| Compound | Space group | Theory | Result |
|---|---|---|---|
| Cr3Si-type Nb3Sb | - | r2SCAN meta-GGA | plasma energy in r2SCAN 2.37 eV; resistivity at 300 K of a square wire 8 nm wide in r2SCAN 104.3 μΩ cm; phonon-limited resistivity at 77 K by Ziman's formula in r2SCAN 9.81 μΩ cm; rise of the phonon-limited resistivity with temperature at 300 K in r2SCAN 0.37 % per K; Drude lifetime of the electrons at 300 K 11.6 fs; ratio of the highest to the lowest resistivity by direction in r2SCAN 1 |
| 1T-TiTe2 | P-3m1 | r2SCAN meta-GGA | plasma energy in r2SCAN 2.38 eV; phonon-limited resistivity at 77 K by Ziman's formula in r2SCAN 15.27 μΩ cm; rise of the phonon-limited resistivity with temperature at 300 K in r2SCAN 0.35 % per K; Drude lifetime of the electrons at 300 K in r2SCAN 9.8 fs; ratio of the highest to the lowest resistivity by direction 7.56; phonon-limited resistivity at 300 K along the best direction 62.66 μΩ cm |